## InAu2 (I4/mmm)
MACE-MPA-0 (machine-learned potential) results
conventional cell volume (6 atoms): 119.9 Å³
volume per atom: 19.98 Å³

## VTiHf2O8 (P2)
MACE-MPA-0 (machine-learned potential) results
unit cell volume: 155.1 Å³
number of formula units Z: 1

## NbZr3Sb2As2 (P-6m2)
r2SCAN results
unit-cell volume: 348.5 Å³
number of atoms in the cell: 16
volume per atom: 21.78 Å³

## In3NiPd (P3m1)
PBE results
cell volume (Z = 1): 98.54 Å³

## L12 Al3Lu
PBEsol results
volume of the unit cell (Z = 1): 72.23 Å³

## Lu2Ba3O5Cl2 (I4/mmm)
HSE06+D3 results
unit-cell volume: 454.1 Å³
number of atoms in the cell: 24
volume per atom: 18.92 Å³

## CrTiNa2O6 (P4/mmm)
PET-MAD-S 1.6 (machine-learned potential) results
unit cell volume: 106.2 Å³
number of formula units Z: 1

## niningerite (magnesium sulphide)
LAK results
volume of the conventional unit cell (Z = 4): 141.3 Å³
volume per atom: 17.66 Å³

## TiCa2O4 (P4122)
r2SCAN results
cell volume V (Z = 4): 378.0 Å³

## Al2PdIr2FeTi2 (P-4m2)
PET-OMat-S (machine-learned potential) results
conventional cell volume (Z = 1): 113.1 Å³

## Sn5Au4Rb (P-6m2)
r2SCAN results
unit-cell volume (10 atoms): 268.3 Å³

## InLiGe2Se4 (C2/m)
r2SCAN+rVV10 results
conventional cell volume (16 atoms): 354.1 Å³

## Hf3Ru6In2Ga (Immm)
PBEsol results
unit-cell volume: 379.9 Å³
number of formula units Z: 2

## ZnHg2S2Se (Cmc21)
Stillinger-Weber (force field) results
volume of the conventional unit cell: 583.5 Å³
number of atoms in the cell: 24
volume per atom: 24.31 Å³

## pyrite-type RhSe2 (Pa-3)
PBE results
unit-cell volume: 225.0 Å³
number of formula units Z: 4

## RbInBr2 (R-3m)
r2SCAN+rVV10 results
volume of the unit cell (hexagonal axes): 454.1 Å³
number of formula units Z: 3
volume per atom: 37.84 Å³